Computed values

r2SCAN+rVV10 predicts that Ra(OH)Br·2H2O (P4/nmm) has a radium electric field gradient (Vzz) of 1.02 ×10²¹ V/m², an EFG asymmetry (Ra) of 0.00, a bromine electric field gradient (Vzz) of -2.98 ×10²¹ V/m², an EFG asymmetry (Br) of 0.00, a magnitude of CQ(Br) of 22.3 MHz and a Br NQR frequency ν_NQR (highest line) of 11.1 MHz.
rVV10 gives Al2PtNi (P4/mmm) (+1.6% uniaxial deformation along [001], cell otherwise fixed) a lowest optical phonon frequency at Γ (imaginary shown as negative) of 85.57 cm⁻¹.
DFT-r2SCAN predicts that HTT NiLa2O4 has an average on-site plus induced spin moment μs per Ni of 1.81 μ_B.
PET-OMat-S (machine-learned potential) gives Ni2GeO4 (Fd-3m) (-1% biaxial strain in the (001) plane) an E_strained − E_unstrained of 1.724 meV atom⁻¹ and an average in-plane normal stress (+ tensile, − compressive) of -2.702 GPa.
DFT-r2SCAN gives InSr2O3F (P4/nmm) a n(In 5s) per atom summed over filled states of 0.5, an occupied In 5s band center relative to the valence band maximum of -5.32 eV, a n(In 5p) per atom summed over filled states of 0.7, an occupied In 5p band center relative to the valence band maximum of -3.24 eV, a n(O 2p) per atom summed over filled states of 5.2 and an occupied O 2p band center relative to the valence band maximum of -1.85 eV.
DFT-r2SCAN gives Bi3Rh4MgSr2 (P-4m2) an imaginary part of the interband dielectric function at 3 eV of 6.5 and an imaginary part of the interband dielectric function at 5 eV of 6.0.
DFT-r2SCAN predicts that Pb3TiO6 (Cmc21) has a computed smallest direct gap of 1.54 eV and a bandgap calculated with spin–orbit coupling (SOC) of 1.34 eV.
r2SCAN+rVV10 predicts that FeLaP (P4/nmm) (remark: metallic, and in good metals electrons carry most of the heat) has a bulk modulus divided by modulus of rigidity of 1.11, a speed of sound (longitudinal) of 3.98 km s⁻¹, a speed of sound (transverse waves) of 2.54 km s⁻¹, a mean sound velocity vm of 2.80 km s⁻¹, a Debye characteristic temperature of 305 K and a κph,min of 0.68 W/mK.